Within r²SCAN shifted to the HSE06 gap, monoclinic La2YScS6 (P21/c) is found to have an index of refraction at 589 nm almost perpendicular to the ab-plane of 2.61, a RI at 589 nm (vibration direction 7° from a) of 2.63 and a refractive index for 589 nm light polarised parallel to the b-axis of 2.69. monoclinic Rb2SrPuO4 (P2/m) was studied in r²SCAN, where its electron effective mass at 17° from the a axis equals 2.2 m0, its electron mass parallel to the b-axis equals 6.4 m0 and its conduction-band effective mass at 17° from the normal to the (001) plane equals 8.2 m0. Within PBEsol, trigonal MnMoIr6 (P-3m1) (2/2 SL) is found to have a net magnetic moment μ of 0.3 Bohr magnetons per atom. trigonal NaBiVCl6 (P-31c) was studied in r²SCAN+U+rVV10, where its magnetic Curie temperature equals 0.88 K, its T_ord (mean field) equals 1.2 K, its paramagnetic Curie temperature θp equals 1.2 K, its magnon band width equals 0.39 meV, its stiffness constant D in the magnon dispersion E = Dq² equals 1.4 meV Å² and its Aex equals 0.01 pJ/m. Within r²SCAN, monoclinic Zr6C2NS3 (C2/m) is found to have a Zr 4d projected DOS at the Fermi level (states/eV per Zr atom) of 0.90, a C 2p projected DOS at the Fermi level (states/eV per C atom) of 0.041, a N 2p projected DOS at the Fermi level (states/eV per N atom) of 0.034 and a S 3p projected DOS at the Fermi level (states/eV per S atom) of 0.10. Electrons in the conduction band of half-Heusler NbRuSb was studied in HSE06+SOC, where its peak τ-scaled power factor σS²/τ at 300 K equals 7.7 ×10¹⁰ W/(m K² s), its peak τ-scaled power factor σS²/τ at 600 K equals 31 ×10¹⁰ W/(m K² s) and its peak τ-scaled power factor σS²/τ at 900 K equals 65 ×10¹⁰ W/(m K² s). Al substituting for Ge in tetragonal Ag2MgGeS4 (I-4) was studied in r²SCAN with HSE06 band edges, where its number of unpaired electrons in the 0 charge state equals 1 and its number of unpaired electrons in the -1 charge state equals 0.00. the tetragonal BaTiO3 (210)/RbHoSe2 (10-14) interface was studied in r²SCAN+rVV10, where its work of separation W_sep equals 1.40 J/m^2, its shortest interatomic distance across the interface equals 2.25 Å and its dipole potential step across the interface equals -0.159 eV. C substituting for O in rhombohedral Y6SeO12 (R-3) (18f (0.03, 0.23, 0.4)) was studied in r²SCAN with HSE06 band edges (remark: further charges may be stable), where its spectral width of the emission at T = 300 K (h⁺ capture, initial q = +3) equals 0.68 eV. Within r²SCAN, tetragonal HfTiIr4Zn2 (P4/mmm) is found to have a computed Eg of 0.0 eV. BaMn(CO3)F2 (P63/m) was studied in r²SCAN+U, where its F_vib including zero-point energy at 50 K equals 76 meV/atom, its F_vib including zero-point energy at 100 K equals 73 meV/atom, its F_vib including zero-point energy at 200 K equals 60 meV/atom, its F_vib including zero-point energy at 298 K equals 39 meV/atom, its F_vib including zero-point energy at 600 K equals -61 meV/atom and its F_vib including zero-point energy at 1000 K equals -247 meV/atom. Within r²SCAN with HSE06 band edges, Ho substituting for Cu in orthorhombic copper sesquioxide (Fdd2) is found to have a zero-phonon line for hole capture in charge state 0 of 0.96 eV, a Franck–Condon relaxation energy on hole trapping by the 0 charge state of 0.09 eV and a peak emission energy Eem for hole capture at charge 0 (if radiative) of 0.87 eV.